According to r²SCAN, harmonic, Ta2ReTc (Fm-3m) has an upper bound over lower bound of the lowest forbidden phonon frequency range (DFT-r2SCAN, 1 if there is none) of 1, an E_ZPE (r2SCAN) of 32.1 meV/atom and a r²SCAN-calculated S_vib at 298 K of 125.2 J/(mol K).

In experiments on SiO2 (P42/mnm), the linear thermal expansion coefficient is 8 10⁻⁶/K (stishovite, along a, 291 to 773 K), the linear thermal expansion coefficient is 7.8 10⁻⁶/K (stishovite, along a, 300 K), the linear thermal expansion coefficient is 4.1 10⁻⁶/K (stishovite, along c, 298 to 673 K), the Grüneisen parameter is 1.273 (stishovite, single crystal, 298 K, Hill average from single-crystal constants, Brillouin scattering) and the heat capacity is 42.2 J/(mol K) (stishovite, 298 K, assessed from experimental data). According to DFT (PBEsol), stishovite (SiO2) (P42/mnm) has a lowest zone-center optical phonon frequency (negative if imaginary) of 216.4 cm⁻¹, a coefficient of linear expansion at 300 K averaged over the three principal axes of 4.225 ppm/°C, an α⊥c(300 K) of 5.427 ppm/°C, an αc at 300 K of 1.821 ppm/°C, a heat-capacity-weighted average of the mode Grüneisen parameters at 300 K of 1.216 and a CP(T = 300 K) of 42.54 J/(mol K).

At the PBEsol, harmonic, at constant volume level, Hg4LiMgTb (I-4m2) shows an isochoric heat capacity at T = 298 K from harmonic lattice dynamics (DFT-PBEsol) of 167.3 J/(mol K).

At the DFT (PBEsol) level, RhAl3 (Pm-3m) shows a lowest zone-center optical phonon frequency (negative if imaginary) of 140.1 cm⁻¹, a coefficient of linear expansion at 300 K averaged over the three principal axes of 14.58 ppm/°C, a heat-capacity-weighted average of the mode Grüneisen parameters at 300 K of 2.447, a CP(T = 300 K) of 92.92 J/(mol K) and an entropy at 298.15 K of 108.00 J/(mol K).

According to PET-OMAD-S (machine-learned potential), GaAlN2 (R-3m) has an entropy at 298.15 K of 59.36 J/(mol K).

At the DFT (PBEsol) level, GaLi2Pt (F-43m) shows a lowest zone-center optical phonon frequency (negative if imaginary) of 154.8 cm⁻¹, a coefficient of linear expansion at 300 K averaged over the three principal axes of 15.61 ppm/°C, a heat-capacity-weighted average of the mode Grüneisen parameters at 300 K of 1.600, a CP(T = 300 K) of 89.76 J/(mol K) and an entropy at 298.15 K of 113.60 J/(mol K).

At the PET-OMAD-S (machine-learned potential) level, Cs2HgO2 (I4/mmm) shows an entropy at 298.15 K of 220.55 J/(mol K).

At the PET-OMat, harmonic, on a structure that the potential relaxed and DFT didn't level, CoCsI8Y5 (P4/m) shows an upper-to-lower edge frequency ratio of the lowest phonon band gap (machine-learning potential, 1 if no gap) of 1.15, an EZP (ML potential) of 16.5 meV/atom and a MLIP vibrational entropy S_vib at 298 K of 770 J/(mol K).

In experiments on ZrC (Fm-3m), the heat capacity is 9.13 cal/(mol K) (298.15 K). At the a learned potential, quasi-harmonic to first order, at constant pressure, on a structure that the potential relaxed and DFT didn't level, ZrC (zirconium monocarbide) (Fm-3m) shows a molar heat capacity Cp at 300 K using a machine-learning force field of 37.4 J/(mol K).

At the r²SCAN, quasi-harmonic to first order, at constant pressure, with the electrons' part, if any level, NdO3Tb (P3m1) shows a r2SCAN isobaric heat capacity at 300 K of 105.5 J/(mol K).

At the DFT (PBEsol) level, Ga3NP2 (P3m1) shows an entropy at 298.15 K of 148.98 J/(mol K).

According to PET-OMAD-S (machine-learned potential), Al2HgS4 (I-4) has a lowest zone-center optical phonon frequency (negative if imaginary) of 63.60 cm⁻¹, a coefficient of linear expansion at 300 K averaged over the three principal axes of 8.385 ppm/°C, a heat-capacity-weighted average of the mode Grüneisen parameters at 300 K of 0.606, a CP(T = 300 K) of 152.74 J/(mol K) and an entropy at 298.15 K of 204.54 J/(mol K).

According to PET-MAD, anharmonic (SCPH), on a structure that the potential relaxed and DFT didn't, AgSb2Te4Tl (R3m) (temperature: 600) has a SCPH phonon free energy at 600 K using a machine learning interatomic potential of -278.7 meV/atom, a SCPH vibrational entropy S_vib at 600 K (MLIP) of 556.8 J/(mol K) and a σ^A (600 K, SCPH, MLIP, no zero-point motion) of 0.50.

According to PBEsol, harmonic, CaNi2P2 (I4/mmm) has a top-to-bottom frequency ratio of the lowest-lying gap in the PBEsol phonon spectrum (1 when there is no gap) of 1.16, a harmonic ZPVE at the GGA-PBEsol level of 43.5 meV/atom and a PBEsol vibrational entropy S_vib at 298 K of 127.0 J/(mol K).

At the r²SCAN, harmonic, at constant volume level, GeRhTa (Pnma) (element: Ge) shows a harmonic vibrational heat capacity at 298 K calculated with r2SCAN of 69.9 J/(mol K).

According to PET-OMAD, quasi-harmonic to first order, at constant pressure (on a structure that the potential relaxed and DFT didn't), AsGeScZr (Cmcm) has a molar heat capacity Cp at 300 K using a machine-learning force field of 94.8 J/(mol K).